First-principles data

BiCoVO$_{5}$ in P$\bar{1}$ | r2SCAN+U | electron mass (at 8° from [101]) 3.1 m_e | electron mass (at 20° from [11−1]) 5.7 m_e | electron mass (at 22° from [011]) 13 m_e
KNbPdTe$_{3}$ in P2$_{1}$/m, (100) surface, K-terminated, with Te beneath | r2SCAN+rVV10 | outer atoms move out from slab middle (K) -0.41 Å
ScZr$_{2}$Sb in I$\bar{4}$ | r²SCAN | density 6.22 g/cm³ | energy above competing phases 22 meV/atom | cohesive energy 5.10 eV/atom | states at Fermi level 0.78 per eV per atom
K$_{3}$Sc$_{3}$SnS$_{8}$ in R$\bar{3}$m | r²SCAN | mean on site force constant (K) 38 N/m | mean on site force constant (Sc) 127 N/m | mean on site force constant (Sn) 159 N/m | mean on site force constant (S) 107 N/m